Calculated properties

r2SCAN's bands fitted to HSE06's (with spin-orbit coupling) gives Cu9Sc5Se12 [Cm] (temperature: 300, bands: hse06, carriers: electrons, doping: 19) an input bandgap (HSE06+SOC) of 0.76 eV.